DFT results

compound, symmetry, method, remark, result
monoclinic MgCdTe2, Pm, r2SCAN+rVV10 and r2SCAN, signs depend on the cell's orientation, piezoelectric charge coefficient d31 -0.9 pC/N; piezoelectric charge coefficient d32 -0.6 pC/N; piezoelectric charge coefficient d33 1.6 pC/N; piezoelectric charge coefficient d35 -1.9 pC/N
Li6AsS5I, Cc, r2SCAN meta-GGA, signs depend on the cell's orientation, piezoelectric charge coefficient d31 -5.3 pC/N; piezoelectric charge coefficient d32 -3.0 pC/N; piezoelectric charge coefficient d33 7.7 pC/N; piezoelectric charge coefficient d35 -1.8 pC/N
trigonal BaTaVO6, P3, r2SCAN meta-GGA, signs depend on the cell's orientation, piezoelectric charge coefficient d11 -4.0 pC/N; piezoelectric charge coefficient d14 -9.5 pC/N; piezoelectric charge coefficient d15 9.1 pC/N; piezoelectric charge coefficient d22 5.0 pC/N; piezoelectric charge coefficient d31 0.6 pC/N; piezoelectric charge coefficient d33 2.9 pC/N
orthorhombic Ba2ZnHfS5, Cmc21, r2SCAN+rVV10 and r2SCAN, signs depend on the cell's orientation, piezoelectric charge coefficient d15 -1.9 pC/N; piezoelectric charge coefficient d24 -4.1 pC/N; piezoelectric charge coefficient d31 -2.1 pC/N; piezoelectric charge coefficient d32 1.6 pC/N; piezoelectric charge coefficient d33 1.8 pC/N